Ge4 Ni2 Y3 (C2/m, #12) by DFT-r2SCAN => electrons per atom (filled shells, Y 4d) 2.2, band centre from the Fermi level (filled shells, Y 4d) -2.64 eV, electrons per atom (filled shells, Ni 3d) 8.9, band centre from the Fermi level (filled shells, Ni 3d) -2.04 eV, electrons per atom (filled shells, Ge 4s) 1.4, band centre from the Fermi level (filled shells, Ge 4s) -8.94 eV
monoclinic Cu2GeS3 (Cc, #9), gap: own, wavelength: 589, thickness: 500 by DFT-r2SCAN => calculated height of the onset of absorption above the band gap 0.07 eV, calculated Kane energy of the transition across the least direct gap 1.25 eV, refractive index at 589 nm 3.31, birefringence at 589 nm 0.312